formula & theory & remark & result \\
\hline
amorphous Hf31Al30Si21Y18 oxide & r2SCAN+rVV10 & a learned potential made the glass & harmonic specific heat at 100 K 0.162 J/(g K); harmonic specific heat at 150 K 0.249 J/(g K); harmonic specific heat at 200 K 0.321 J/(g K); harmonic specific heat at 250 K 0.378 J/(g K); harmonic specific heat at 300 K 0.422 J/(g K); harmonic specific heat at 400 K 0.482 J/(g K) \\
melt-quenched amorphous As6Te7Se87 (at.%) & r2SCAN+rVV10 & a learned potential made the glass & harmonic specific heat at 500 K 0.299 J/(g K); harmonic specific heat at 600 K 0.300 J/(g K) \\